Computed values

crystal, symmetry, case, method, λe-ph, electronic mean free path at T = 300 K [nm]
zirconium sulfocarbide MAX phase, -, "+3% biaxial strain parallel to (10-10), zero out-of-plane strain", DFT-r2SCAN, 0.175, 16.08
orthorhombic Mo2Nb2CN3, Pmm2, keeping the Ta2Nb2CN3 lattice, DFT-r2SCAN, 0.248, 9.730